{"formula": "CdGeAs2(100) (I-42d)/FeSe2(101) (Pnnm) interface", "xc": "r2SCAN+rVV10", "W_sep [J/m2]": 0.85, "shortest nearest-neighbour distance across the interface [Å]": 2.34, "interface dipole potential step ΔV [eV]": -0.09}
{"formula": "interface between Cu(111) and Zr-terminated CaZrO3(010) (orthorhombic perovskite type)", "xc": "r2SCAN+rVV10", "remark": "this method failed a lab check: a work of adhesion's change between two substrates", "W_sep [J/m2]": 1.17, "adhesion work (no more than twice the surface energy of the metal) [J/m2]": 1.17, "equilibrium wetting angle θ_eq [degrees]": 112}